Computed values

| Crystal | Space group | Theory | Result |
|---|---|---|---|
| V$_{2}$Sc$_{3}$Si$_{3}$ | P6$_{3}$/mcm | DFT (r2SCAN) | first-neighbor distance r(V–V) 2.61 Å; d$_{NN}$(V–Si) 2.68 Å; d$_{NN}$(Sc–Si) 2.69 Å |
| GeAs4S8 | F-43m | r2SCAN+rVV10 | d$_{NN}$(Ge–S) 2.22 Å; d$_{NN}$(As–S) 2.43 Å |
| Ca2MgAg5 | I4/mmm | DFT (r2SCAN) | first-neighbor distance r(Ag–Ag) 2.89 Å; d$_{NN}$(Mg–Ag) 2.89 Å; d$_{NN}$(Ca–Ag) 3.11 Å |
| AlMn$_{2}$O$_{4}$ | Pnma | r2SCAN+U | d$_{NN}$(Al–O) 1.71 Å; d$_{NN}$(Mn–O) 1.95 Å |
| ZnAuPdZr | F$\bar{4}$3m | DFT (r2SCAN) | d$_{NN}$(Pd–Zn) 2.81 Å; d$_{NN}$(Zr–Au) 2.81 Å |
| GeNbTe$_{6}$ | C2/m | r2SCAN+rVV10 | d$_{NN}$(Ge–Te) 2.70 Å; d$_{NN}$(Ge–Nb) 2.71 Å; d$_{NN}$(Nb–Te) 2.87 Å; first-neighbor distance r(Te–Te) 2.94 Å |
| ZrAgAu | P21/m | DFT (r2SCAN) | first-neighbor distance r(Ag–Ag) 2.85 Å; d$_{NN}$(Zr–Au) 2.87 Å |
| Ga$_{2}$AuCa$_{5}$ | I4/mcm | DFT (r2SCAN) | first-neighbor distance r(Ga–Ga) 2.50 Å; d$_{NN}$(Ca–Ga) 3.14 Å; d$_{NN}$(Ca–Au) 3.29 Å |
| AgCu$_{3}$Sr$_{2}$Ge$_{4}$ | P$\bar{4}$m2 | DFT (r2SCAN) | d$_{NN}$(Cu–Ge) 2.46 Å; d$_{NN}$(Ag–Ge) 2.58 Å; d$_{NN}$(Sr–Ge) 3.27 Å |
| YMnPaO6 | P312 | r2SCAN+U | d$_{NN}$(Mn–O) 1.93 Å; d$_{NN}$(Pa–O) 2.20 Å; d$_{NN}$(Y–O) 2.22 Å |
| ZrTe (zirconium monotelluride) | P4/nmm | r2SCAN+rVV10 | d$_{NN}$(Zr–Te) 2.94 Å |
| SrNiSb | C2/m | r2SCAN+rVV10 | d$_{NN}$(Ni–Sb) 2.47 Å; d$_{NN}$(Sr–Ni) 2.95 Å |